1. hexagonal NaNbTeS (space group P6₃mc): r²SCAN unit cell volume 171.8 Å³, number of formula units Z 2
2. AcGaF6 (space group R-3m): PET-MAD-S 1.6 (machine-learned potential) unit cell volume (hexagonal axes) 304.4 Å³, number of atoms in the cell 24
3. rhombohedral NaNCS (space group R3m): r²SCAN+SOC unit cell volume (hexagonal axes, 12 atoms) 232.4 Å³
4. HfTi2VO8 (space group C222): PBEsol unit cell volume 282.7 Å³, number of atoms in the cell 24
5. tetragonal CsRhSb (space group P4/nmm): PBE unit cell volume 232.0 Å³, number of atoms in the cell 6, volume per atom 38.67 Å³
6. trigonal Mg₂Nb₂C (space group P3̄m1): r²SCAN unit cell volume 86.15 Å³, number of atoms in the cell 5
7. tetragonal ordered MgSe₀.₅S₀.₅ (space group P4̄m2): HSEsol unit cell volume (4 atoms) 96.32 Å³
8. orthorhombic LaNi₄In (space group Cmmm): r²SCAN unit cell volume 189.7 Å³, number of atoms in the cell 12
9. tetragonal InAl₂PAs₂ (space group I4̄m2): PBEsol unit cell volume (Z = 2) 283.6 Å³
10. rhombohedral Fr₂HCl (space group R3̄m): r²SCAN unit cell volume (hexagonal axes, 12 atoms) 483.8 Å³
11. tetragonal Ba₃Al₄ (space group I4/mmm): r²SCAN unit cell volume (Z = 2) 480.5 Å³, volume per atom 34.32 Å³
12. hexagonal CaNi₅ (space group P6/mmm): PBEsol unit cell volume (Z = 1) 78.90 Å³, volume per atom 13.15 Å³
13. monoclinic GeMoO₅ (space group C2/m): r²SCAN+rVV10 unit cell volume 318.9 Å³, number of atoms in the cell 28
14. tetragonal CsBe₄As₃ (space group P4/mmm): PET-MAD-S 1.6 (machine-learned potential) unit cell volume (8 atoms) 149.7 Å³, volume per atom 18.72 Å³
15. NaEuCu2F8 (space group I422): r²SCAN+U unit cell volume (Z = 2) 301.0 Å³
16. triclinic C₁₂H₁₀BrNO (space group P1̄): r²SCAN+rVV10 unit cell volume (Z = 2) 523.0 Å³
17. rhombohedral barium titanium sulfide (BaTiS₃) (space group R3̄c): MS1 unit cell volume (hexagonal axes, Z = 6) 680.1 Å³
18. Ga2AlS3Cl3 (space group P1): PBE unit cell volume (Z = 2) 519.5 Å³, volume per atom 28.86 Å³
19. cubic Sc₂RuCo (space group Fm3̄m): WC unit cell volume (Z = 4) 244.7 Å³
20. trigonal Al₆N₅P (space group P31m): r²SCAN unit cell volume (12 atoms) 140.0 Å³
21. trigonal NaNiInF₆ (space group P321): PBE+U unit cell volume (27 atoms) 360.2 Å³
22. Ti4S5Te3 (space group P3m1): r²SCAN+D3(BJ)-ATM unit cell volume (12 atoms) 270.5 Å³, volume per atom 22.54 Å³
23. wurtzite-stannite copper cadmium germanium sulfide (space group Pmn2₁): rVV10 unit cell volume (Z = 2) 330.9 Å³
24. cubic RbNaTa₂O₆ (space group Fm3̄m): LDA unit cell volume 494.1 Å³, number of formula units Z 4
25. Y2ReRu2 (space group Immm): PBEsol unit cell volume 196.5 Å³, number of formula units Z 2
26. 4H-Au (space group P63/mmc): PET-OMAD-S (machine-learned potential) unit cell volume (4 atoms) 67.78 Å³, volume per atom 16.94 Å³
27. Sc3CoIn3Ge2 (space group P-62m): SevenNet-0 (machine-learned potential) unit cell volume 177.4 Å³, number of formula units Z 1, volume per atom 19.71 Å³
28. orthorhombic Ti₄Mn₄AlH₂ (space group Cmcm): r²SCAN unit cell volume 553.5 Å³, number of atoms in the cell 44, volume per atom 12.58 Å³
29. monoclinic Sn₃Ge₇C₂ (space group Cm): PET-OMAD-S (machine-learned potential) unit cell volume 507.7 Å³, number of formula units Z 2
30. tetragonal FrCdICl₂ (space group P4/mmm): r²SCAN unit cell volume (Z = 1) 170.5 Å³
31. tetragonal FeCo₃Ga₄ (space group P4/mmm): PBEsol unit cell volume (8 atoms) 91.75 Å³
32. orthorhombic Nb₆Mo₅Co (space group Immm): r²SCAN unit cell volume 390.8 Å³, number of atoms in the cell 24